With MACE-MPA-0 (machine-learned potential), we obtain for Be3HgTeS3 (space group R3m) a unit cell volume (hexagonal axes) of 464.3 Å³, a number of formula units Z of 3 and a volume per atom of 19.35 Å³.

Calculations on tetragonal HfLiON (space group P4/mmm, no. 123) with r²SCAN yield a cell volume (Z = 1) of 40.92 Å³.